Simulation summary

crystal	symmetry	functional	remark	magnetization M [μB/atom]
monoclinic Ti6Ni5Rh	#12	r²SCAN	-	0.17
cubic Cs2RbCaF6	#225	r²SCAN	-	0.10
MnIr2Ga8	C2/m	r²SCAN	-	0.00
Mn2NiAu	I4/mmm	r²SCAN	-	0.00
tetragonal CuFe2CoNi	#99	HISS	-	1.71
orthorhombic CuMn2O4	#74	r2SCAN+U	-	1.00
orthorhombic Ni2Pd2Cu	#65	r²SCAN	-	0.39
La3Ru7	Pnma	r²SCAN	-	0.00
orthorhombic PrNiHg	#63	r²SCAN	4f moments left out	0.00
rhombohedral Sm6TaO12	#148	TM	-	1.53
tetragonal MnNiPd2	#139	r²SCAN	-	0.00
monoclinic NiAs2S4	#14	r2SCAN+rVV10	-	0.00